DFT results

With a photodiode's simulation (drift-diffusion, with HSE06's gap and carriers and r2SCAN+rVV10's spectrum), we obtain for Ga$_2$SrSi$_2$As$_2$ (R-3m) (wavelength: 850, thickness: 1000, diameter: 20, bias: 1, gap: HSE06, bands: hse06) a photodiode 3 dB bandwidth of 19.12 GHz, a QE at 850 nm of 70 %, an efficiency-bandwidth product of 13.30 GHz and a saturation current density J$_{sat}$ of 1850.6 A/cm².

Calculations on defect chalcopyrite In$_2$HgTe$_4$ (I-4) (wavelength: 670, thickness: 2500, diameter: 30, bias: 5, gap: HSE06, bands: semilocal, hole mobility: 15, shift: 0.8) with a photodiode's simulation (drift-diffusion from r2SCAN+rVV10 and HSE06, with an input set by hand) (remark: with an input set by hand) yield a photodiode 3 dB bandwidth of 1.13 GHz, a QE at 670 nm of 61 %, an efficiency-bandwidth product of 0.69 GHz and a saturation current density J$_{sat}$ of 319.5 A/cm².